{"compound": "Mg₂ZnTe₃", "space_group": "P3̄m1", "method": "DFT-PBEsol", "cell volume V [Å³]": 148.5, "number of formula units Z": 1}
{"compound": "BaPdF₆", "space_group": "Fm3̄m", "method": "WC", "unit cell volume (Z = 4) [Å³]": 705.4}